1. UB2C in R-3m: PBEsol volume of the unit cell (hexagonal axes) 384.9 Å³, number of formula units Z 9
2. Ni₂Cu₅ in C2/m: LDA unit cell volume (14 atoms) 147.8 Å³
3. Ta₂MoN₂ in I4/mmm: r2SCAN unit-cell volume 117.2 Å³, number of atoms in the cell 10
4. Ti₂Ta₂Ni₁₁Te in I4̄m2: r2SCAN unit cell volume 848.0 Å³, number of atoms in the cell 64
5. CaAl2B2O7 in R-3c: MACE-MPA-0 (machine-learned potential) cell volume V (hexagonal axes, Z = 6) 967.7 Å³
6. In₆Ga₂As₄SbP₃ in Fmm2: MACE-MPA-0 (machine-learned potential) unit-cell volume (64 atoms) 1772 Å³
7. Zr₁₂Co₆In in Im3̄: r2SCAN unit-cell volume 731.1 Å³, number of formula units Z 2, volume per atom 19.24 Å³
8. Ni2GaAlSi in P3m1: r2SCAN unit cell volume 64.65 Å³, number of formula units Z 1
9. SnSi₃O₆ in R3: r²SCAN+rVV10 unit cell volume (hexagonal axes) 381.5 Å³, number of formula units Z 3
10. VMo₂O₈ in P3̄m1: r²SCAN+rVV10 unit cell volume (11 atoms) 158.3 Å³, volume per atom 14.39 Å³
11. Ti₃TaAl₂N₂ in P6̄m2: PBEsol cell volume (Z = 2) 209.3 Å³
12. Ni3FeSe8 in C2/m: r²SCAN+rVV10 unit cell volume (Z = 2) 441.1 Å³, volume per atom 18.38 Å³
13. Na₂BeS₂ in Ibam: r2SCAN volume of the unit cell 366.4 Å³, number of formula units Z 4
14. PbSn2Mg2Te5 in I4mm: r2SCAN cell volume (Z = 2) 616.1 Å³, volume per atom 30.80 Å³
15. Na₆CaO₄ in P6₃mc: r2SCAN unit-cell volume (22 atoms) 319.4 Å³
16. CuCdAlTe₃ in C222: HSE06 volume of the conventional unit cell 720.7 Å³, number of formula units Z 4